First-principles data

- Ti<sub>3</sub>TaO<sub>3</sub>N (space group Pmm2, orthorhombic): DFT-r2SCAN total magnetic moment 0.00 μB per formula unit
- Nb2Mn3Ir (space group P63/mmc): DFT-r2SCAN total magnetic moment 0.00 μB per formula unit
- Fe<sub>2</sub>S<sub>3</sub> (space group C2/m, monoclinic): DFT-PBEsol (remark: other calculations of this phase find no net moment) total magnetic moment 2.52 μB per formula unit
- MnNiSb<sub>6</sub> (space group C2/m, monoclinic): DFT-r2SCAN total magnetic moment 0.00 μB per formula unit